* rhombohedral Ge$_{3}$Sn$_{2}$S$_{3}$Se$_{2}$ (R3m, #160), P = 2 GPa: GGA-PBEsol lowest optical phonon frequency at Γ (imaginary shown as negative) 36.14 cm⁻¹
* orthorhombic Ni$_{2}$As (Immm, #71): GGA-PBEsol lowest optical phonon frequency at Γ (imaginary shown as negative) 169.4 cm⁻¹, EPC constant λ 0.360, electronic MFP λ$_{e}$ (T = 300 K) 8.838 nm
* cubic SrYAl$_{4}$ (F$\bar{4}$3m, #216): LDA lowest optical phonon frequency at Γ (imaginary shown as negative) 140.0 cm⁻¹
* CsScS2 (R-3m): SevenNet-l3i5 (machine-learned potential) lowest optical phonon frequency at Γ (imaginary shown as negative) 65.71 cm⁻¹
* orthorhombic ordered Al$_{0.5}$In$_{0.5}$Sc (Cmcm, #63): PET-OMAD-S (machine-learned potential) (remark: doubtful: it relaxed to a cell whose proportions differ from the given one's by over 8%) lowest optical phonon frequency at Γ (imaginary shown as negative) 50.80 cm⁻¹
* AgAlTe2 (Pmn21): rev-vdW-DF2 lowest optical phonon frequency at Γ (imaginary shown as negative) 32.37 cm⁻¹
* KBiF4 (No. 141): r²SCAN lowest optical phonon frequency at Γ (imaginary shown as negative) -79.85 cm⁻¹, relative permittivity ε$_{r}$ (electronic contribution, averaged over directions) 2.667, directionally averaged long-wavelength refractive index 1.633, optical anisotropy Δn (n$_{e}$ − n$_{o}$) 0.054
* hexagonal MgZrAg (P6$_{3}$/mmc, #194): PET-MAD-S 1.6 (machine-learned potential) lowest optical phonon frequency at Γ (imaginary shown as negative) 71.99 cm⁻¹
* tetragonal SrCaHf$_{2}$N$_{4}$ (P4mm, #99), -0.8% (001) biaxial strain: GGA-PBEsol lowest optical phonon frequency at Γ (imaginary shown as negative) -64.17 cm⁻¹, relative permittivity ε$_{r}$ (electronic contribution, averaged over directions) 6.811, directionally averaged long-wavelength refractive index 2.610, optical anisotropy Δn (n$_{e}$ − n$_{o}$) 0.011
* tetragonal Al$_{4}$NPAs$_{2}$ (P$\bar{4}$2m, #111): GGA-PBEsol lowest optical phonon frequency at Γ (imaginary shown as negative) 101.1 cm⁻¹
* orthorhombic ordered In$_{0.5}$Al$_{0.5}$P (Pmmn, #59): MACE-MPA-0 (machine-learned potential) lowest optical phonon frequency at Γ (imaginary shown as negative) 23.01 cm⁻¹
* cubic BaCaAuAs (F$\bar{4}$3m, #216): GGA-PBEsol lowest optical phonon frequency at Γ (imaginary shown as negative) 62.09 cm⁻¹, optical anisotropy Δn (n$_{e}$ − n$_{o}$) 0.000
* trigonal germanium disulphide (GeS$_{2}$) (P3$_{1}$21, #152), -0.75% (0001) biaxial strain: HSE lowest optical phonon frequency at Γ (imaginary shown as negative) 56.51 cm⁻¹
* monoclinic TiSn$_{2}$Se$_{6}$ (C2/m, #12), uniaxially strained by -3.6% along [010], zero transverse strain: rVV10 lowest optical phonon frequency at Γ (imaginary shown as negative) 34.08 cm⁻¹
* Cd3Hg3Se5Te (P3m1): SG4 lowest optical phonon frequency at Γ (imaginary shown as negative) 15.80 cm⁻¹
* cubic KTlGeCl$_{6}$ (F$\bar{4}$3m, #216): GGA-PBEsol lowest optical phonon frequency at Γ (imaginary shown as negative) 17.80 cm⁻¹
* monoclinic Pt$_{3}$GeSi$_{2}$ (Cm, #8): PET-OMat-S (machine-learned potential) lowest optical phonon frequency at Γ (imaginary shown as negative) 61.59 cm⁻¹
* monoclinic InGaAsSb (P2$_{1}$/m, #11), lattice parameters set to InGaPSb values: PET-MAD-S 1.6 (machine-learned potential) lowest optical phonon frequency at Γ (imaginary shown as negative) 18.91 cm⁻¹
* monoclinic SrCa$_{4}$CdSe$_{6}$ (C2/m, #12), -1.2% (010) biaxial strain: GGA-PBEsol lowest optical phonon frequency at Γ (imaginary shown as negative) 54.80 cm⁻¹, relative permittivity ε$_{r}$ (electronic contribution, averaged over directions) 6.401, directionally averaged long-wavelength refractive index 2.530
* pyrite-type magnesium dioxide, -1.5% strain applied along the [001] axis: HSE lowest optical phonon frequency at Γ (imaginary shown as negative) 226.0 cm⁻¹
* tetragonal LiIn$_{4}$F$_{5}$ (I4/m, #87): SevenNet-0+D3(BJ) (machine-learned potential) lowest optical phonon frequency at Γ (imaginary shown as negative) -38.84 cm⁻¹
* cubic V$_{3}$CuN (Pm$\bar{3}$m, #221): PET-OMat-S (machine-learned potential) lowest optical phonon frequency at Γ (imaginary shown as negative) 165.3 cm⁻¹
* Cd4S3Se (P3m1): GGA-PBEsol lowest optical phonon frequency at Γ (imaginary shown as negative) 31.73 cm⁻¹, mean κ$_{lat}$ (T = 300 K) 7.313 W/m·K, 300 K lattice thermal conductivity (LTC) transverse to the c axis 7.746 W/m·K, κ$_{ph}$ ∥ c at 300 K 6.448 W/m·K, orientation-averaged phonon thermal conductivity at 300 K for isotopically pure material 7.549 W/m·K
* CoCu8 (I4/mmm), on the lattice of CoNi8: GGA-PBEsol lowest optical phonon frequency at Γ (imaginary shown as negative) 178.4 cm⁻¹
* tetragonal BeCdZn$_{2}$Te$_{4}$ (P$\bar{4}$m2, #115): r²SCAN lowest optical phonon frequency at Γ (imaginary shown as negative) 37.09 cm⁻¹, mean κ$_{lat}$ (T = 300 K) 6.696 W/m·K, 300 K lattice thermal conductivity (LTC) transverse to the c axis 7.633 W/m·K, orientation-averaged phonon thermal conductivity at 300 K for isotopically pure material 6.922 W/m·K
* BeHgZn2S4 (No. 121): B3LYP+SOC lowest optical phonon frequency at Γ (imaginary shown as negative) 65.60 cm⁻¹
* orthorhombic ScW$_{5}$ (Cmmm, #65): GGA-PBEsol lowest optical phonon frequency at Γ (imaginary shown as negative) 142.6 cm⁻¹
* cubic gold diantimonide (AuSb$_{2}$) (Fm$\bar{3}$m, #225): PET-OMAD-S (machine-learned potential) lowest optical phonon frequency at Γ (imaginary shown as negative) 86.08 cm⁻¹
* rhombohedral TiSnPtS$_{6}$ (R3, #146): vdW-DF-C09 lowest optical phonon frequency at Γ (imaginary shown as negative) -41.49 cm⁻¹
* tetragonal CoNiZn$_{2}$ (P4/mmm, #123): r²SCAN lowest optical phonon frequency at Γ (imaginary shown as negative) 92.96 cm⁻¹
* vacancy-ordered double perovskite Cs2TeCl6 (Fm-3m): r²SCAN lowest optical phonon frequency at Γ (imaginary shown as negative) 47.47 cm⁻¹, mean κ$_{lat}$ (T = 300 K) 0.401 W/m·K, orientation-averaged phonon thermal conductivity at 300 K for isotopically pure material 0.403 W/m·K
* tetragonal Ca$_{2}$CoPtN (P4/mmm, #123): r²SCAN lowest optical phonon frequency at Γ (imaginary shown as negative) 44.69 cm⁻¹